When BiScO4 (space group P2/c, #13) is calculated with DFT (r2SCAN), the calculated Kane energy at the minimum direct band gap is 0.45 eV.